First-principles data

When a 2D sheet of Co2AsTe2 is calculated with PBEsol+DMFT, the γ is 9.435 mJ/(mol K²).

When La3Rh4Al7 (C2/m, No. 12) is calculated with r2SCAN, the E above hull is 86 meV/atom, the E_coh per atom is 4.99 eV/atom, the total density of states (TDOS) at EF is 0.51 per eV per atom, the band value of the electronic specific heat coefficient is 16.9 mJ/(mol K²) and the calculated density is 6.30 g/cm³.

We ran r2SCAN+rVV10 on AcSiI (P-3m1) and found that its E above hull is 2 meV/atom, its E_coh per atom is 4.58 eV/atom, its total density of states (TDOS) at EF is 0.32 per eV per atom, its band value of the electronic specific heat coefficient is 2.22 mJ/(mol K²), its calculated density is 6.40 g/cm³ and its formation enthalpy with spin-orbit coupling is -1.197 eV/atom.

When Ca4RhZn3 (Pmm2) is calculated with r2SCAN, the E above hull is 21 meV/atom, the E_coh per atom is 2.60 eV/atom, the total density of states (TDOS) at EF is 0.57 per eV per atom, the band value of the electronic specific heat coefficient is 10.64 mJ/(mol K²) and the calculated density is 3.80 g/cm³.

When Mn5NiSi6 (P2_1/m, No. 11) is calculated with r2SCAN+DMFT at 600 K with a fixed double counting, the magnetic-ion contribution to the states at the poorer edge of the DMFT gap (0 if there is no gap or a wide band sets it) is 0.00 % and the electronic heat capacity coefficient by DMFT is 80 mJ/(mol K²).

When ScPtZn4 (Pmma, No. 51) is calculated with r2SCAN, the E above hull is 84 meV/atom, the E_coh per atom is 3.06 eV/atom, the total density of states (TDOS) at EF is 0.40 per eV per atom, the band value of the electronic specific heat coefficient is 5.64 mJ/(mol K²), the calculated density is 8.46 g/cm³ and the formation enthalpy with spin-orbit coupling is -0.451 eV/atom.

We ran r2SCAN on Sc4BiS2 (Cmcm, No. 63) and found that its E above hull is 9 meV/atom, its E_coh per atom is 4.96 eV/atom, its total density of states (TDOS) at EF is 0.38 per eV per atom, its band value of the electronic specific heat coefficient is 6.23 mJ/(mol K²), its calculated density is 5.15 g/cm³ and its formation enthalpy with spin-orbit coupling is -1.477 eV/atom.

We ran r2SCAN on Ta4Co4Si7 (I4/mmm, No. 139) and found that its E above hull is 0.0 meV/atom, its E_coh per atom is 6.14 eV/atom, its total density of states (TDOS) at EF is 0.43 per eV per atom, its band value of the electronic specific heat coefficient is 15.2 mJ/(mol K²), its calculated density is 10.04 g/cm³ and its formation enthalpy with spin-orbit coupling is -0.582 eV/atom.

When BiFe2InO6 (R3, No. 146) is calculated with r2SCAN+U, the molar heat capacity at constant volume at 50 K is 33 J/(mol K), the molar heat capacity at constant volume at 100 K is 86 J/(mol K), the molar heat capacity at constant volume at 200 K is 165 J/(mol K), the molar heat capacity at constant volume at 298 K is 202 J/(mol K), the molar heat capacity at constant volume at 600 K is 236 J/(mol K) and the molar heat capacity at constant volume at 1000 K is 244 J/(mol K).

When Fr3MnH6 (Fm-3m, No. 225) is calculated with r2SCAN, the E above hull is 46 meV/atom, the total density of states (TDOS) at EF is 0.21 per eV per atom, the band value of the electronic specific heat coefficient is 4.9 mJ/(mol K²), the calculated density is 5.71 g/cm³ and the formation enthalpy with spin-orbit coupling is -0.148 eV/atom.

We ran r2SCAN on MoFe14Al (Cmmm, No. 65) and found that its E above hull is 51 meV/atom, its E_coh per atom is 4.66 eV/atom, its total density of states (TDOS) at EF is 0.56 per eV per atom, its band value of the electronic specific heat coefficient is 21.3 mJ/(mol K²) and its calculated density is 7.79 g/cm³.

When Hf2Ni3Al5 (Cmc2_1, No. 36) is calculated with PBEsol+DMFT at 600 K with a fixed double counting, the magnetic-ion contribution to the states at the poorer edge of the DMFT gap (0 if there is no gap or a wide band sets it) is 0.00 % and the electronic heat capacity coefficient by DMFT is 9.1 mJ/(mol K²).

We ran r2SCAN on Sr3Au2In (P4/mmm, No. 123) and found that its E above hull is 54 meV/atom, its E_coh per atom is 3.12 eV/atom, its total density of states (TDOS) at EF is 0.57 per eV per atom, its band value of the electronic specific heat coefficient is 8.10 mJ/(mol K²), its calculated density is 7.25 g/cm³ and its formation enthalpy with spin-orbit coupling is -0.676 eV/atom.

We ran r2SCAN+rVV10 on Y3BiSb2 (Immm, No. 71) and found that its E above hull is 1 meV/atom, its E_coh per atom is 4.84 eV/atom, its total density of states (TDOS) at EF is 0.11 per eV per atom, its band value of the electronic specific heat coefficient is 1.62 mJ/(mol K²), its calculated density is 6.62 g/cm³ and its formation enthalpy with spin-orbit coupling is -1.312 eV/atom.

We ran r2SCAN on Mg8RuAg2 (Immm, No. 71) and found that its E above hull is 50 meV/atom, its E_coh per atom is 2.42 eV/atom, its total density of states (TDOS) at EF is 0.34 per eV per atom, its band value of the electronic specific heat coefficient is 8.7 mJ/(mol K²) and its calculated density is 4.03 g/cm³.

We ran r2SCAN on distrontium silicide (Sr2Si) (P6_3/mmc, No. 194) and found that its E above hull is 81 meV/atom, its E_coh per atom is 3.14 eV/atom, its total density of states (TDOS) at EF is 0.04 per eV per atom, its band value of the electronic specific heat coefficient is 0.30 mJ/(mol K²) and its calculated density is 3.55 g/cm³.

We ran harmonic phonons (r2SCAN+U, with PBEsol+U's Born charges) on nickel(II) selenate (NiSeO4) (Cmcm, No. 63) and found that its upper limit over lower limit of the lowest-frequency gap in the r2SCAN+U phonon spectrum (set to 1 without a gap) is 1.37, its zero-point vibrational energy (ZPVE) calculated with r2SCAN+U is 75.5 meV/atom, its vibrational contribution to the entropy at T = 298 K from r2SCAN with a Hubbard U correction is 108.0 J/(mol K) and its harmonic isochoric heat capacity at 298 K from r2SCAN with a Hubbard U correction is 108.0 J/(mol K).

When ZrTi2Ni (Cmcm, No. 63) is calculated with r2SCAN, the E above hull is 16 meV/atom, the E_coh per atom is 5.15 eV/atom, the total density of states (TDOS) at EF is 0.65 per eV per atom, the band value of the electronic specific heat coefficient is 6.12 mJ/(mol K²) and the calculated density is 6.02 g/cm³.

We ran r2SCAN on La6ZnGe2 (Immm) and found that its E above hull is 67 meV/atom, its E_coh per atom is 4.17 eV/atom, its total density of states (TDOS) at EF is 0.84 per eV per atom, its band value of the electronic specific heat coefficient is 17.82 mJ/(mol K²) and its calculated density is 6.19 g/cm³.

When HfTiMo6 (Cmmm) is calculated with PBEsol+DMFT, the γ is 14.568 mJ/(mol K²).

We ran PBEsol+DMFT on YTi2Ge4 (Immm, No. 71) (fixed YSc2Ge4 cell) and found that its γ is 13.048 mJ/(mol K²).

We ran r2SCAN on KNaS2O7 (P-1) and found that its molar heat capacity at constant volume at 50 K is 52 J/(mol K), its molar heat capacity at constant volume at 100 K is 99 J/(mol K), its molar heat capacity at constant volume at 200 K is 152 J/(mol K), its molar heat capacity at constant volume at 298 K is 185 J/(mol K), its molar heat capacity at constant volume at 600 K is 236 J/(mol K) and its molar heat capacity at constant volume at 1000 K is 258 J/(mol K).

We ran r2SCAN on Sc3Co2Ni (P4/mmm) and found that its E above hull is 0.0 meV/atom, its E_coh per atom is 4.73 eV/atom, its total density of states (TDOS) at EF is 0.36 per eV per atom, its band value of the electronic specific heat coefficient is 5.16 mJ/(mol K²) and its calculated density is 5.54 g/cm³.

We ran r2SCAN on GePN3 (P2_1, No. 4) and found that its molar heat capacity at constant volume at 50 K is 6.0 J/(mol K), its molar heat capacity at constant volume at 100 K is 23.0 J/(mol K), its molar heat capacity at constant volume at 200 K is 52.5 J/(mol K), its molar heat capacity at constant volume at 298 K is 73.5 J/(mol K), its molar heat capacity at constant volume at 600 K is 104.5 J/(mol K) and its molar heat capacity at constant volume at 1000 K is 116.5 J/(mol K).